Task: estimate the HSE result for Mn2SnTe4 (Cmmm) (remark: not the ground state).
Answer: volume of the conventional unit cell (Z = 2) 405.1 Å³